First-principles data

r2SCAN run on NbVGaC [P-6m2] finished: n(Nb 4d) per atom summed over filled states = 4.1, occupied Nb 4d band centre relative to E_F = -3.23 eV, n(V 3d) per atom summed over filled states = 3.8, occupied V 3d band centre relative to E_F = -2.62 eV, n(Ga 4s) per atom summed over filled states = 1.1, occupied Ga 4s band centre relative to E_F = -6.48 eV
r2SCAN+U run on CsNi(SeO4)2 [R-3] finished: n(Cs 5p) per atom summed over filled states = 6.0, band center ε_5p − E_VBM of occupied Cs states = -5.40 eV, n(Ni 3d) per atom summed over filled states = 8.0, band center ε_3d − E_VBM of occupied Ni states = -3.10 eV, n(Se 4p) per atom summed over filled states = 1.4, band center ε_4p − E_VBM of occupied Se states = -5.37 eV
r2SCAN run on Sc6CoIn2 [#189] finished: n(In 5p) per atom summed over filled states = 2.8, occupied In 5p band centre relative to E_F = -1.87 eV
r2SCAN run on La4ZrSn3 [I4/mcm] finished: n(La 5d) per atom summed over filled states = 2.2, occupied La 5d band centre relative to E_F = -1.68 eV, n(La 4f) per atom summed over filled states = 0.1, occupied La 4f band centre relative to E_F = -1.27 eV, n(Zr 4d) per atom summed over filled states = 2.9, occupied Zr 4d band centre relative to E_F = -1.48 eV
r2SCAN+rVV10 run on (C3H5ON2)(NO3) [#9] finished: n(N 2p) per atom summed over filled states = 2.8, band center ε_2p − E_VBM of occupied N states = -6.76 eV
r2SCAN run on Zr6P2N [#12] finished: n(Zr 4d) per atom summed over filled states = 3.0, occupied Zr 4d band centre relative to E_F = -2.04 eV, n(P 3p) per atom summed over filled states = 3.7, occupied P 3p band centre relative to E_F = -4.06 eV, n(N 2p) per atom summed over filled states = 4.1, occupied N 2p band centre relative to E_F = -4.86 eV
r2SCAN+rVV10 run on Rb2SbBr6 [Fm-3m] finished: n(Rb 4p) per atom summed over filled states = 6.0, occupied Rb 4p band centre relative to E_F = -10.53 eV, n(Sb 5s) per atom summed over filled states = 1.7, occupied Sb 5s band centre relative to E_F = -9.19 eV, n(Sb 5p) per atom summed over filled states = 2.3, n(Br 4p) per atom summed over filled states = 5.4
r2SCAN run on Ba5Ru2O9Br2 [#194] finished: n(Ba 5p) per atom summed over filled states = 5.9, band center ε_5p − E_VBM of occupied Ba states = -11.65 eV, n(Ru 4d) per atom summed over filled states = 5.6, band center ε_4d − E_VBM of occupied Ru states = -4.05 eV, n(O 2p) per atom summed over filled states = 5.1, band center ε_2p − E_VBM of occupied O states = -2.65 eV
r2SCAN run on La2Ni4AgGe3 [#115] finished: n(La 5d) per atom summed over filled states = 2.3, occupied La 5d band centre relative to E_F = -2.69 eV, n(La 4f) per atom summed over filled states = 0.2, occupied La 4f band centre relative to E_F = -1.82 eV, n(Ni 3d) per atom summed over filled states = 8.9, occupied Ni 3d band centre relative to E_F = -1.77 eV
r2SCAN run on Cu2Ag5Au4 [#10] finished: n(Cu 3d) per atom summed over filled states = 9.8, occupied Cu 3d band centre relative to E_F = -2.50 eV, n(Ag 4d) per atom summed over filled states = 9.9, occupied Ag 4d band centre relative to E_F = -4.62 eV, n(Au 5d) per atom summed over filled states = 9.8, occupied Au 5d band centre relative to E_F = -4.56 eV
r2SCAN run on TlH2PO4 [P21/c] finished: n(P 3p) per atom summed over filled states = 1.1, band center ε_3p − E_VBM of occupied P states = -5.35 eV, n(O 2p) per atom summed over filled states = 5.0, band center ε_2p − E_VBM of occupied O states = -3.05 eV
r2SCAN run on Fe3GaSn2 [#191] finished: n(Sn 5s) per atom summed over filled states = 1.4, occupied Sn 5s band centre relative to E_F = -8.23 eV, n(Sn 5p) per atom summed over filled states = 2.9, occupied Sn 5p band centre relative to E_F = -3.93 eV
r2SCAN run on EuAu5 [#191] finished: n(Eu 5d) per atom summed over filled states = 1.5, occupied Eu 5d band centre relative to E_F = -3.94 eV, n(Eu 4f) per atom summed over filled states = 6.9, occupied Eu 4f band centre relative to E_F = -0.33 eV, n(Au 5d) per atom summed over filled states = 9.7, occupied Au 5d band centre relative to E_F = -4.69 eV
r2SCAN run on Sr2Zn3InAl4 [#115] finished: n(Al 3p) per atom summed over filled states = 2.8, occupied Al 3p band centre relative to E_F = -2.49 eV
r2SCAN+rVV10 run on Sr6Sb3As [P21/c] finished: n(As 4p) per atom summed over filled states = 5.0, band center ε_4p − E_VBM of occupied As states = -1.10 eV
r2SCAN run on ZrTaAl2 [#62] finished: n(Zr 4d) per atom summed over filled states = 3.1, occupied Zr 4d band centre relative to E_F = -1.70 eV, n(Ta 5d) per atom summed over filled states = 4.1, occupied Ta 5d band centre relative to E_F = -1.54 eV, n(Al 3p) per atom summed over filled states = 2.3, occupied Al 3p band centre relative to E_F = -2.84 eV
r2SCAN run on Zr2AgSn [P4/mmm] finished: n(Sn 5p) per atom summed over filled states = 3.1, occupied Sn 5p band centre relative to E_F = -2.91 eV
r2SCAN run on KHTeO3 [#2] finished: n(K 3p) per atom summed over filled states = 6.0, band center ε_3p − E_VBM of occupied K states = -11.80 eV, n(H 1s) per atom summed over filled states = 0.3, band center ε_1s − E_VBM of occupied H states = -6.20 eV, n(Te 5s) per atom summed over filled states = 1.3, band center ε_5s − E_VBM of occupied Te states = -8.18 eV
r2SCAN run on YAu2In2 [Pmmn] finished: n(In 5p) per atom summed over filled states = 2.2, occupied In 5p band centre relative to E_F = -3.17 eV
r2SCAN+rVV10 run on La8SiBi5 [#82] finished: n(La 5d) per atom summed over filled states = 2.1, occupied La 5d band centre relative to E_F = -2.01 eV, n(La 4f) per atom summed over filled states = 0.1, occupied La 4f band centre relative to E_F = -1.57 eV, n(Si 3p) per atom summed over filled states = 3.0, occupied Si 3p band centre relative to E_F = -1.66 eV
r2SCAN run on MgPtSbO6 [#163] finished: n(Pt 5d) per atom summed over filled states = 7.4, occupied Pt 5d band centre relative to E_F = -4.22 eV, n(Sb 5s) per atom summed over filled states = 0.7, occupied Sb 5s band centre relative to E_F = -8.15 eV, n(Sb 5p) per atom summed over filled states = 1.0, occupied Sb 5p band centre relative to E_F = -5.20 eV
r2SCAN+rVV10 run on ordered ZnTe0.5Se0.5 [#160] finished: n(Zn 3d) per atom summed over filled states = 10, band center ε_3d − E_VBM of occupied Zn states = -7.02 eV, n(Te 5s) per atom summed over filled states = 1.9, band center ε_5s − E_VBM of occupied Te states = -11.28 eV, n(Te 5p) per atom summed over filled states = 5.1, band center ε_5p − E_VBM of occupied Te states = -2.54 eV
r2SCAN run on NaV(NH3)O3 [#173] finished: n(V 3d) per atom summed over filled states = 3.0, band center ε_3d − E_VBM of occupied V states = -2.42 eV, n(O 2p) per atom summed over filled states = 4.8, band center ε_2p − E_VBM of occupied O states = -1.50 eV, n(N 2p) per atom summed over filled states = 4.3, band center ε_2p − E_VBM of occupied N states = -4.92 eV
r2SCAN run on SrYBS4 [#11] finished: n(Y 4d) per atom summed over filled states = 1.7, n(B 2p) per atom summed over filled states = 2.3, n(S 3p) per atom summed over filled states = 4.8, band center ε_3p − E_VBM of occupied S states = -2.54 eV